{"compound": "Ba6NiZn3", "space_group": "No. 12", "method": "r2SCAN meta-GGA", "density [g/cm³]": 4.37, "energy above competing phases [meV/atom]": 67, "cohesive energy [eV/atom]": 2.20, "states at Fermi level [per eV per atom]": 0.79}
{"compound": "LiCu(BF4)F2", "space_group": "No. 12", "method": "r2SCAN meta-GGA", "density [g/cm³]": 2.58, "energy above competing phases [meV/atom]": 46, "cohesive energy [eV/atom]": 4.56}
{"compound": "CuNi2F6", "space_group": "No. 136", "method": "r2SCAN meta-GGA", "density [g/cm³]": 4.93, "energy above competing phases [meV/atom]": 17, "cohesive energy [eV/atom]": 4.15}
{"compound": "FeTeI", "space_group": "I212121", "method": "r2SCAN+rVV10", "density [g/cm³]": 5.13, "cohesive energy [eV/atom]": 3.03}